We ran PET-OMAD-S (machine-learned potential) on CaIn2Zn3 [P4/mmm] and found that its unit cell volume is 125.1 Å³ and its number of atoms in the cell is 6. We ran optPBE-vdW on BaAgAuSe2 [Cmme] and found that its cell volume V (Z = 4) is 526.9 Å³ and its volume per atom is 26.35 Å³. We ran PET-OMAD-S (machine-learned potential) on NaH6TeO6F [R3] and found that its unit cell volume (hexagonal axes, 45 atoms) is 424.5 Å³. We ran vdW-DF-cx on WMoS4 [P-3m1] and found that its unit cell volume is 212.5 Å³ and its number of formula units Z is 2. When InGa2AlSb4 [C2] is calculated with SevenNet-l3i5+D3(BJ) (machine-learned potential), the volume of the conventional unit cell is 478.7 Å³, the number of formula units Z is 2 and the volume per atom is 29.92 Å³. We ran DFT-PBEsol on SrSO3 [P2_1/m] and found that its unit cell volume is 139.0 Å³, its number of formula units Z is 2 and its volume per atom is 13.90 Å³. We ran DFT-PBE on zircon-type YAsO4 [I4_1/amd] and found that its unit cell volume (Z = 4) is 324.9 Å³ and its volume per atom is 13.54 Å³. We ran DFT-PBEsol on SrPbSeO6 [P312] and found that its volume of the unit cell is 128.4 Å³, its number of atoms in the cell is 9 and its volume per atom is 14.27 Å³. When ZnB2CSi [Pmn2_1] is calculated with DFT-PBEsol, the volume of the unit cell is 124.0 Å³, the number of atoms in the cell is 10 and the volume per atom is 12.40 Å³. When SrPtAgGe2 [I-4m2] is calculated with SevenNet-0 (machine-learned potential), the conventional cell volume (10 atoms) is 212.6 Å³. We ran r²SCAN+U on Tl3PuCl6 [P2_1/c] and found that its cell volume is 659.4 Å³ and its number of formula units Z is 2. When Mg30CdFeO32 [P4/mmm] is calculated with r²SCAN+U, the conventional cell volume is 606.1 Å³, the number of formula units Z is 1 and the volume per atom is 9.470 Å³. When NiPt3O4 [Cmmm] is calculated with r²SCAN+U, the unit-cell volume is 197.8 Å³, the number of atoms in the cell is 16 and the volume per atom is 12.36 Å³. We ran DFT-PBE on KBaTa2O6 [Fm-3m] and found that its volume of the conventional unit cell (40 atoms) is 540.0 Å³ and its volume per atom is 13.50 Å³. When Sr4N4ClF [C2] is calculated with DFT-PBEsol, the unit cell volume is 368.2 Å³, the number of atoms in the cell is 20 and the volume per atom is 18.41 Å³. When TaSbS5 [I4mm] is calculated with DFT-PBEsol, the cell volume (14 atoms) is 461.4 Å³. When ordered BeSiP0.5Sb1.5 [C2] is calculated with WC, the unit cell volume (16 atoms) is 352.7 Å³. We ran PBE+D3 on Ge9Si [I-4m2] and found that its volume of the unit cell is 469.2 Å³, its number of formula units Z is 2 and its volume per atom is 23.46 Å³. We ran PET-OMat-S (machine-learned potential) on Cu3Au-type TiPt3 and found that its unit cell volume (4 atoms) is 61.40 Å³. We ran MACE-MPA-0 (machine-learned potential) on Pt5InGe [P4/mmm] and found that its unit cell volume (7 atoms) is 116.5 Å³. We ran DFT-r2SCAN on BaSr2Fe2Si4O14 [C2] and found that its cell volume V is 587.6 Å³, its number of atoms in the cell is 46 and its volume per atom is 12.77 Å³. We ran r²SCAN+U on Na3CoF7 [Cm] and found that its unit-cell volume (Z = 2) is 279.0 Å³. When YAg2Al2 [I4/mmm] is calculated with r²SCAN+SOC, the unit-cell volume is 199.9 Å³, the number of formula units Z is 2 and the volume per atom is 19.99 Å³. When La2O2Te [I4/mmm] is calculated with PET-OMat-S (machine-learned potential), the conventional cell volume is 226.1 Å³, the number of atoms in the cell is 10 and the volume per atom is 22.61 Å³.